LaGaF (R-3m, no. 166)
functional: r²SCAN
conventional cell volume (hexagonal axes, Z = 6): 369.7 Å³